1. C₁₆H₄F₆P₂Se₂ (P1̄): r²SCAN+D3(BJ) cell volume (Z = 1) 379.6 Å³, volume per atom 12.65 Å³
2. Nb₂S₅ (Pmm2): PBEsol cell volume 309.2 Å³, number of atoms in the cell 14
3. SrRb₂O₂ (P3̄m1): PBEsol cell volume 126.0 Å³, number of atoms in the cell 5
4. cubic SrF2 (Fm-3m): PBE cell volume (12 atoms) 200.9 Å³
5. IrNaCs₂F₆ (Fm3̄m): r²SCAN cell volume (40 atoms) 670.0 Å³
6. MnSrO₃ (Pnma): r²SCAN+rVV10 cell volume (Z = 4) 245.8 Å³, volume per atom 12.29 Å³
7. Cd₂Li₅O₄ (P2/c): HSE06 cell volume (Z = 4) 491.9 Å³, volume per atom 11.18 Å³
8. Hg7InS6Cl5 (P-1): rev-vdW-DF2 cell volume 979.3 Å³, number of atoms in the cell 38
9. Li2Cu9NiGa4S16 (I-42m): r²SCAN cell volume (Z = 2) 1162 Å³
10. hcp Pd (P6₃/mmc): GFN1-xTB (tight binding) cell volume (2 atoms) 31.74 Å³, volume per atom 15.87 Å³
11. Bi₅Si₃ (Pm3̄m): PBEsol cell volume 216.8 Å³, number of formula units Z 1
12. Ni2AuIn4 (R-3m): SevenNet-0 (machine-learned potential) cell volume (hexagonal axes) 420.2 Å³, number of formula units Z 3
13. AuLaAs (Cm): r²SCAN cell volume 291.2 Å³, number of atoms in the cell 12
14. L10 CoPt (P4/mmm): PBEsol cell volume 25.82 Å³, number of atoms in the cell 2, volume per atom 12.91 Å³
15. CdZnGe2Sb4 (I-4): LDA cell volume 459.6 Å³, number of formula units Z 2, volume per atom 28.72 Å³
16. Sn₇Si₅ (Pm): PET-MAD-S 1.6 (machine-learned potential) cell volume 337.9 Å³, number of atoms in the cell 12
17. ZnK₂S₂ (Ibam): r²SCAN cell volume (20 atoms) 523.6 Å³
18. Ca3Cu2Si2 (R-3m): r²SCAN cell volume (hexagonal axes) 511.1 Å³, number of atoms in the cell 21
19. Al₂Mg₂O₅ (P2/m): r²SCAN cell volume 675.4 Å³, number of atoms in the cell 72, volume per atom 9.380 Å³
20. HgAgPd₂ (P4/mmm): r²SCAN cell volume 66.96 Å³, number of formula units Z 1
21. Ga₄MoVZr (I4̄m2): r²SCAN cell volume 219.2 Å³, number of atoms in the cell 14
22. C10H12N6O4S2 (P-1): r²SCAN+rVV10 cell volume 681.4 Å³, number of atoms in the cell 68
23. RuW₂NbN₄ (P3m1): PET-MAD-S 1.6 (machine-learned potential) cell volume 81.94 Å³, number of atoms in the cell 8
24. NiHf₃N (Cmcm): PET-OMat-S (machine-learned potential) cell volume (20 atoms) 313.9 Å³